Computed values

Calculations on Cr3GeN (Pmc21) with r²SCAN yield a maximum magnetic moment on an individual atom of 2.67 μ_B, a magnetic polarization J of 0.00 T, a magnitude of the spin polarisation of the Fermi-level density of states of 0.0 % and a ferromagnetic stabilization energy relative to the lowest competing magnetic order of -155 meV per magnetic atom.